{"formula": "orthorhombic Ca3C3Se", "sg": "Cmmm, no. 65", "xc": "r2SCAN + SOC", "valence spin splitting [meV]": 0.00, "valence spin splitting coefficient α [eV Å]": 0.00, "conduction spin splitting [meV]": 0.00, "conduction spin splitting coefficient α [eV Å]": 0.00}
{"formula": "orthorhombic SnTeO4", "sg": "Pnc2, no. 30", "xc": "r2SCAN + SOC", "valence spin splitting [meV]": 6, "valence spin splitting coefficient α [eV Å]": 0.18, "conduction spin splitting [meV]": 15, "conduction spin splitting coefficient α [eV Å]": 0.31}
{"formula": "orthorhombic Na3Ti2O10P2F", "sg": "Fmm2, no. 42", "xc": "r2SCAN + SOC", "valence spin splitting [meV]": 0.00, "conduction spin splitting [meV]": 0.00}
{"formula": "K2Pd3Te4", "sg": "Fmmm", "xc": "r2SCAN + SOC", "valence spin splitting [meV]": 0.00, "valence spin splitting coefficient α [eV Å]": 0.00, "conduction spin splitting [meV]": 0.00, "conduction spin splitting coefficient α [eV Å]": 0.00}